DFT results

monoclinic La6Al3Ga2Ge in C2; HSE06 (remark: doubtful: the cell and its end members may not have kept one structure); La2AlGa–La2AlGe mixing energy (Amm2 endmembers as reference) -3.891 meV atom⁻¹